Sc2SnSe [R-3m, #166] / r2SCAN / magnetic moment 0.00 μB/atom
ordered ZnS0.5Se0.5 [P-4m2, #115], at 3 gigapascals / HSE06 / computed band gap 2.86 eV